* BaHf15O31 (P1): r²SCAN valence-band separation E_v1 − E_v2 0.03 eV